UO2Br2 (Pnma) by r2SCAN -> effective mass of holes in the b direction 0.60 m₀, m_h* along a 3.4 m₀, hole eff. mass (c direction) 3.5 m₀
C11H19N3O3 (P1) by r²SCAN+rVV10 -> m_h at 27° to [100] 6.7 m₀, hole mass 10° off [10−1] 10 m₀, hole effective mass at 10° from the normal to the ac plane 29 m₀
C12H12ClNO5 (P2_1) by r²SCAN+rVV10 -> m_h at 19° to [100] 23 m₀
Rb3Sr2RuO6 (C2/m) by r2SCAN -> m_h* along a 3.3 m₀
Al2 Br8 Hg1 Sr1 (R-3) by r²SCAN+rVV10 -> ab-plane hole mass 6.1 m₀
Hg1 S4 Si1 Sr1 (Ama2) by r²SCAN+rVV10 -> effective mass of holes in the b direction 0.34 m₀, hole eff. mass (c direction) 0.95 m₀, m_h* along a 2.8 m₀
Br6 Mn1 Zn2 (Ibam) by r²SCAN+U+rVV10 -> hole eff. mass (c direction) 3.1 m₀, effective mass of holes in the b direction 4.7 m₀, m_h* along a 7.4 m₀
As2 Ca5 O12 Si1 (P2_12_12_1) by r2SCAN -> effective mass of holes in the b direction 40 m₀, m_h* along a 41 m₀
C16H15N3S2 (P-1) by r²SCAN+rVV10 -> hole mass 18° off [1−11] 2.2 m₀, effective hole mass along a direction 14 degrees from the crystallographic b axis 32 m₀, hole effective mass at 35° from the normal to the bc plane 40 m₀
C34H35N3O2 (P1) by r²SCAN+rVV10 -> m_h* along a 3.7 m₀, effective mass of holes in the b direction 24 m₀
As1 Cr1 Li4 O6 (C2) by r²SCAN+U -> m_h* along a 3.6 m₀, effective mass of holes along c* 18 m₀, effective mass of holes in the b direction 21 m₀
Lu2 Te3 (Fddd) by r²SCAN+rVV10 -> m_h* along a 0.43 m₀, effective mass of holes in the b direction 0.43 m₀, hole eff. mass (c direction) 0.44 m₀
C10H6Cl6CoN2 (P-4b2) by r²SCAN+rVV10 -> hole eff. mass (c direction) 10 m₀
BaLa2CuO5 (I4/mcm) by r2SCAN -> ab-plane hole mass 5.2 m₀, hole eff. mass (c direction) 2.7 m₀
Mn2 O6 Sr3 (R-3c) by r²SCAN+U -> ab-plane hole mass 10 m₀, hole eff. mass (c direction) 2.0 m₀
CuCoIrO6 (P31c) by r²SCAN+U -> ab-plane hole mass 6.8 m₀, hole eff. mass (c direction) 4.9 m₀
C6H4N2O6 (P2_1/c) by r²SCAN+rVV10 -> m_h* along a 2.1 m₀, effective mass of holes in the b direction 2.1 m₀, hole eff. mass (c direction) 40 m₀
KScSnF6 (P3) by r2SCAN -> ab-plane hole mass 4.6 m₀, hole eff. mass (c direction) 4.7 m₀
ordered TiIBr0.5Cl0.5 (Pmn2_1) by r²SCAN+U+rVV10 -> effective mass of holes in the b direction 7.9 m₀, m_h* along a 12 m₀
CsTiPo2 (C2/c) by r²SCAN+rVV10 -> hole eff. mass (c direction) 3.0 m₀
monoclinic K2AgF4 by r2SCAN -> effective mass of holes in the b direction 18 m₀, hole mass 24° off [101] 19 m₀
Ba4 O12 V3 Zr1 (C2) by r²SCAN+U -> effective mass of holes in the b direction 4.0 m₀
α-Mg3Bi2 by r²SCAN+rVV10 -> ab-plane hole mass 1.1 m₀, hole eff. mass (c direction) 0.078 m₀
Ba1 O2 (C2/c) by r2SCAN -> effective mass of holes in the b direction 1.6 m₀, hole effective mass at 36° from the normal to the bc plane 2.0 m₀, hole effective mass at 36 degrees from the crystallographic c direction 25 m₀
C18H14N2O2 (P-1) by r²SCAN+rVV10 -> m_h at 11° to [100] 5.0 m₀, hole mass 25° off [1−10] 18 m₀, hole mass 9° off [01−1] 26 m₀
NaAlF5 (C2/c) by r2SCAN -> hole eff. mass (c direction) 4.3 m₀, effective mass of holes normal to the (100) plane 17 m₀, effective mass of holes in the b direction 19 m₀
Br1 P1 Ra2 (R-3m) by r²SCAN+rVV10 -> ab-plane hole mass 5.1 m₀, hole eff. mass (c direction) 16 m₀
Cu1 La1 Mg1 Te3 (P2_1/m) by r²SCAN+rVV10 -> effective mass of holes in the b direction 0.27 m₀, hole effective mass at 2° from the normal to the bc plane 1.8 m₀, hole effective mass at 2 degrees from the crystallographic c direction 5.1 m₀
B6 Ba1 Li3 Na1 O12 (R-3) by r2SCAN -> ab-plane hole mass 4.6 m₀
Ac1 Ge1 H1 Zn1 (P3m1) by r2SCAN -> ab-plane hole mass 0.14 m₀, hole eff. mass (c direction) 0.63 m₀
Nb2 O8 Pa1 Sr1 (I-4) by r2SCAN -> ab-plane hole mass 43 m₀
Al2 S3 (R-3c) by r2SCAN -> ab-plane hole mass 0.84 m₀, hole eff. mass (c direction) 1.2 m₀